Calculated properties

## C₅Ta₂Ti₄ [No. 12]
r²SCAN results
Ti 3d partial density of states at the Fermi level per eV per Ti atom: 0.55
Ta 5d partial density of states at the Fermi level per eV per Ta atom: 0.38
C 2p partial density of states at the Fermi level per eV per C atom: 0.090

## BiCaIn [No. 63]
r2SCAN+rVV10 results
Ca 3d partial density of states at the Fermi level per eV per Ca atom: 0.038
In 5s partial density of states at the Fermi level per eV per In atom: 0.042
In 5p partial density of states at the Fermi level per eV per In atom: 0.046
Bi 6s partial density of states at the Fermi level per eV per Bi atom: 0.003
Bi 6p partial density of states at the Fermi level per eV per Bi atom: 0.031

## SiTiY [No. 129]
r²SCAN results
Y 4d partial density of states at the Fermi level per eV per Y atom: 0.53
Ti 3d partial density of states at the Fermi level per eV per Ti atom: 0.49
Si 3p partial density of states at the Fermi level per eV per Si atom: 0.099

## CoPtGe2 [P21/m]
r²SCAN results
Co 3d partial density of states at the Fermi level per eV per Co atom: 0.34
Pt 5d partial density of states at the Fermi level per eV per Pt atom: 0.086
Ge 4s partial density of states at the Fermi level per eV per Ge atom: 0.022
Ge 4p partial density of states at the Fermi level per eV per Ge atom: 0.12

## CuSTe₂TlZr [No. 63]
r2SCAN+rVV10 results
Tl 6s partial density of states at the Fermi level per eV per Tl atom: 0.00
Tl 6p partial density of states at the Fermi level per eV per Tl atom: 0.002
Cu 3d partial density of states at the Fermi level per eV per Cu atom: 0.009
Zr 4d partial density of states at the Fermi level per eV per Zr atom: 0.039
Te 5s partial density of states at the Fermi level per eV per Te atom: 0.00
Te 5p partial density of states at the Fermi level per eV per Te atom: 0.016

## CrTe₆Ti₂ [No. 164]
r2SCAN+rVV10 results
Cr 3d partial density of states at the Fermi level per eV per Cr atom: 0.28
Ti 3d partial density of states at the Fermi level per eV per Ti atom: 0.79
Te 5s partial density of states at the Fermi level per eV per Te atom: 0.007
Te 5p partial density of states at the Fermi level per eV per Te atom: 0.28

## AgMg₈Pt₂ [No. 44]
r²SCAN results
Pt 5d partial density of states at the Fermi level per eV per Pt atom: 0.15
Ag 4d partial density of states at the Fermi level per eV per Ag atom: 0.024

## Sc4GeC2As [P-6m2]
r²SCAN results
Sc 3d partial density of states at the Fermi level per eV per Sc atom: 0.16
Ge 4s partial density of states at the Fermi level per eV per Ge atom: 0.022
Ge 4p partial density of states at the Fermi level per eV per Ge atom: 0.32
C 2p partial density of states at the Fermi level per eV per C atom: 0.025
As 4s partial density of states at the Fermi level per eV per As atom: 0.007
As 4p partial density of states at the Fermi level per eV per As atom: 0.43

## F₉Li₂Rb₃Zn [No. 164]
r²SCAN results
Zn 3d partial density of states at the Fermi level per eV per Zn atom: 0.52
F 2p partial density of states at the Fermi level per eV per F atom: 0.75

## CuMnZr₄ [No. 124]
r²SCAN results
Zr 4d partial density of states at the Fermi level per eV per Zr atom: 1.30
Mn 3d partial density of states at the Fermi level per eV per Mn atom: 0.48
Cu 3d partial density of states at the Fermi level per eV per Cu atom: 0.14

## Ag₅CaGa₂ [No. 71]
r²SCAN results
Ca 3d partial density of states at the Fermi level per eV per Ca atom: 0.43
Ag 4d partial density of states at the Fermi level per eV per Ag atom: 0.065
Ga 4s partial density of states at the Fermi level per eV per Ga atom: 0.057
Ga 4p partial density of states at the Fermi level per eV per Ga atom: 0.66

## Sr8Pd3Ag2 [Cmmm]
r²SCAN results
Sr 4d partial density of states at the Fermi level per eV per Sr atom: 0.48
Pd 4d partial density of states at the Fermi level per eV per Pd atom: 0.069
Ag 4d partial density of states at the Fermi level per eV per Ag atom: 0.024

## Pu₂Si₃Zn [No. 69]
r²SCAN results
Pu 6d partial density of states at the Fermi level per eV per Pu atom: 0.35
Pu 5f partial density of states at the Fermi level per eV per Pu atom: 1.67
Zn 3d partial density of states at the Fermi level per eV per Zn atom: 0.012
Si 3p partial density of states at the Fermi level per eV per Si atom: 0.10

## CuGa₂MgRh₄ [No. 123]
r²SCAN results
Rh 4d partial density of states at the Fermi level per eV per Rh atom: 0.74
Cu 3d partial density of states at the Fermi level per eV per Cu atom: 0.52
Ga 4s partial density of states at the Fermi level per eV per Ga atom: 0.038
Ga 4p partial density of states at the Fermi level per eV per Ga atom: 0.17

## Au₁₀BiCa [No. 47]
r²SCAN results
Ca 3d partial density of states at the Fermi level per eV per Ca atom: 0.23
Au 5d partial density of states at the Fermi level per eV per Au atom: 0.089
Bi 6s partial density of states at the Fermi level per eV per Bi atom: 0.009
Bi 6p partial density of states at the Fermi level per eV per Bi atom: 1.32

## Ca₆PdSb₂ [No. 189]
r2SCAN+rVV10 results
Ca 3d partial density of states at the Fermi level per eV per Ca atom: 0.34
Pd 4d partial density of states at the Fermi level per eV per Pd atom: 0.048
Sb 5s partial density of states at the Fermi level per eV per Sb atom: 0.008
Sb 5p partial density of states at the Fermi level per eV per Sb atom: 0.16

## Sr3Ga2 [C2/c]
r²SCAN results
Sr 4d partial density of states at the Fermi level per eV per Sr atom: 0.51
Ga 4s partial density of states at the Fermi level per eV per Ga atom: 0.020
Ga 4p partial density of states at the Fermi level per eV per Ga atom: 0.70

## ScZrZn3 [Cmcm]
r²SCAN results
Sc 3d partial density of states at the Fermi level per eV per Sc atom: 1.23
Zr 4d partial density of states at the Fermi level per eV per Zr atom: 1.59
Zn 3d partial density of states at the Fermi level per eV per Zn atom: 0.021

## AsLa₄S₃ [No. 221]
r2SCAN+rVV10 results
La 5d partial density of states at the Fermi level per eV per La atom: 0.66
La 4f partial density of states at the Fermi level per eV per La atom: 0.15
As 4s partial density of states at the Fermi level per eV per As atom: 0.002
As 4p partial density of states at the Fermi level per eV per As atom: 0.099
S 3p partial density of states at the Fermi level per eV per S atom: 0.054

## As₃Ba₂Hf [No. 63]
r2SCAN+rVV10 results
Ba 5d partial density of states at the Fermi level per eV per Ba atom: 0.092
Hf 5d partial density of states at the Fermi level per eV per Hf atom: 0.40
As 4s partial density of states at the Fermi level per eV per As atom: 0.006
As 4p partial density of states at the Fermi level per eV per As atom: 0.12

## Au₃Cu₄Zn₄ [No. 71]
r²SCAN results
Cu 3d partial density of states at the Fermi level per eV per Cu atom: 0.070
Au 5d partial density of states at the Fermi level per eV per Au atom: 0.078
Zn 3d partial density of states at the Fermi level per eV per Zn atom: 0.006

## SrLaMg10 [Pmmm]
r²SCAN results
Sr 4d partial density of states at the Fermi level per eV per Sr atom: 0.91
La 5d partial density of states at the Fermi level per eV per La atom: 1.59
La 4f partial density of states at the Fermi level per eV per La atom: 0.097

## LaNNi [No. 131]
r²SCAN results
La 5d partial density of states at the Fermi level per eV per La atom: 0.16
La 4f partial density of states at the Fermi level per eV per La atom: 0.046
Ni 3d partial density of states at the Fermi level per eV per Ni atom: 0.48
N 2p partial density of states at the Fermi level per eV per N atom: 0.24

## PS₃Sc₄ [No. 221]
r²SCAN results
Sc 3d partial density of states at the Fermi level per eV per Sc atom: 0.77
P 3p partial density of states at the Fermi level per eV per P atom: 0.089
S 3p partial density of states at the Fermi level per eV per S atom: 0.058